| Compound | Symmetry | Case | Functional | Remark | Result | measured |
|---|---|---|---|---|---|---|
| Y3Cu4Zn4 | Immm | - | DFT-r2SCAN | - | width of the photon-energy range with hyperbolic dispersion 0.00 eV; average imaginary part of the interband relative permittivity (800–2500 nm) 47 | - |
| trigonal NpInPbBr6 | P-31c | - | r2SCAN+rVV10 shifted to the HSE06 gap | - | long-wavelength refractive index 1.95; ion-clamped dielectric constant 3.80; RI at 589 nm 2.01; birefringence in the long-wavelength limit 0.014; optical birefringence at 589 nm 0.011; Abbe number 23 | - |
| Y6Ga2CN | P4/mmm | 1 + 1 superlattice | PET-MAD-S 1.6 (machine-learned potential) | - | formation enthalpy -0.91 eV/atom | - |
| rhombohedral NbTa3VC5 | R3m | - | DFT-r2SCAN | - | a 3.127 angstrom; cell parameter along the c axis 38.01 angstrom | - |
| monoclinic Nb2O5 | C2 | - | DFT-r2SCAN | - | mass per unit volume 5.55 g/cc | Nb2O5 (phase not stated): density 4.5 g/cm³ |
| Cs4FeRuO6 | C2 | - | r2SCAN+U | the magnetic order is undecided | maximum on-site magnetic moment 3.71 μ_B; magnetization 0.19 T; energetic preference for ferromagnetism over the lowest-lying alternative ordering -11 meV per magnetic atom | - |
| hexagonal GaMg5 | P-6m2 | - | DFT-r2SCAN | - | 4s orbital population per Ga atom (occupied states) 1.6; centroid of the occupied Ga 4s PDOS (EF = 0) -5.74 eV; 4p orbital population per Ga atom (occupied states) 2.7; centroid of the occupied Ga 4p PDOS (EF = 0) -3.03 eV | - |
| CaAgGaAl2 | I4mm | - | DFT-r2SCAN | - | phonon contribution to the basal-plane electrical resistivity at 300 K 11.42 μΩ-cm; phonon contribution to the c-axis resistivity at 300 K 15.14 μΩ-cm; λe-ph 0.314; mean free path le of conduction electrons at 300 K 13.00 nm | - |
| Zr3TiSe8 | Cmmm | +3% uniaxial strain along [010] | DFT (LDA) | - | calculated band gap 0.00 eV | - |
| orthorhombic Pt4Y3Si4 | Immm | - | DFT-r2SCAN | - | formation enthalpy -1.17 eV/atom | - |
| hexagonal BeZrSi | P6_3/mmc | (10-12) facet | DFT-r2SCAN | - | work function 4.40 eV | - |
| SrMnSbO6 | P312 | - | r2SCAN+U | - | V/N 13.7 Å³ per atom | - |